According to HSE06 + spin-orbit coupling, hole transport in tetragonal SrC2 (I4/mmm, No. 139) has a peak thermoelectric power factor per relaxation time at 300 K of 15 ×10¹⁰ W/(m K² s), a peak thermoelectric power factor per relaxation time at 600 K of 44 ×10¹⁰ W/(m K² s) and a peak thermoelectric power factor per relaxation time at 900 K of 66 ×10¹⁰ W/(m K² s).
According to HSE06 hybrid DFT, negative charge carriers (e⁻) in ZnSnP14 (Pnma, No. 62) has a peak thermoelectric power factor per relaxation time at 300 K of 18 ×10¹⁰ W/(m K² s), a peak thermoelectric power factor per relaxation time at 600 K of 32 ×10¹⁰ W/(m K² s) and a peak thermoelectric power factor per relaxation time at 900 K of 46 ×10¹⁰ W/(m K² s).
According to HSE06 + spin-orbit coupling, hole transport in Ag5(AsO4)F2 (Amm2, No. 38) has a peak thermoelectric power factor per relaxation time at 300 K of 16 ×10¹⁰ W/(m K² s), a peak thermoelectric power factor per relaxation time at 600 K of 30 ×10¹⁰ W/(m K² s) and a peak thermoelectric power factor per relaxation time at 900 K of 38 ×10¹⁰ W/(m K² s).
According to r2SCAN + spin-orbit coupling, hole transport in VN (I41md, No. 109) (remark: The undoped crystal's own electrons and holes change the coefficient by 10 μV/K or more up to 10¹⁹ per cm³ at 300 K, up to 10²⁰ at 600 K and up to 10²⁰ at 900 K, and the second set's often at heavier doping and lower temperature too. Those values hang on the gap, and on giving electrons and holes the same relaxation time. r2SCAN usually makes a gap too narrow. HSE06 gives these bands a gap of 0.34 eV) has a maximum PF/τ at 600 K with a Seebeck coefficient of at least 100 μV/K in magnitude of 19 ×10¹⁰ W/(m K² s).
At the r2SCAN + spin-orbit coupling level, negative charge carriers (e⁻) in PtGeSe (Pca21, No. 29) (remark: The undoped crystal's own electrons and holes change the coefficient by 10 μV/K or more up to 10¹⁸ per cm³ at 600 K and up to 10¹⁹ at 900 K, and the second set's often at heavier doping and lower temperature too. Those values hang on the gap, and on giving electrons and holes the same relaxation time. r2SCAN usually makes a gap too narrow. HSE06 gives these bands a gap of 0.86 eV) shows a peak thermoelectric power factor per relaxation time at 300 K of 6.6 ×10¹⁰ W/(m K² s), a peak thermoelectric power factor per relaxation time at 600 K of 24 ×10¹⁰ W/(m K² s) and a peak thermoelectric power factor per relaxation time at 900 K of 48 ×10¹⁰ W/(m K² s).
At the HSE06 + spin-orbit coupling level, negative charge carriers (e⁻) in MgHg3Se4 (P-43m, No. 215) shows a peak thermoelectric power factor per relaxation time at 300 K of 0.99 ×10¹⁰ W/(m K² s), a peak thermoelectric power factor per relaxation time at 600 K of 2.8 ×10¹⁰ W/(m K² s) and a peak thermoelectric power factor per relaxation time at 900 K of 5.1 ×10¹⁰ W/(m K² s).
At the HSE06 + spin-orbit coupling level, hole transport in CaAs (P-62m, No. 189) shows a peak thermoelectric power factor per relaxation time at 300 K of 3.3 ×10¹⁰ W/(m K² s), a peak thermoelectric power factor per relaxation time at 600 K of 12 ×10¹⁰ W/(m K² s) and a peak thermoelectric power factor per relaxation time at 900 K of 24 ×10¹⁰ W/(m K² s).
At the HSE06 + spin-orbit coupling level, negative charge carriers (e⁻) in SrZrO3 (Cmcm, No. 63) shows a maximum PF/τ at 300 K with a Seebeck coefficient of at least 100 μV/K in magnitude of 5.3 ×10¹⁰ W/(m K² s) and a maximum PF/τ at 600 K with a Seebeck coefficient of at least 100 μV/K in magnitude of 29 ×10¹⁰ W/(m K² s).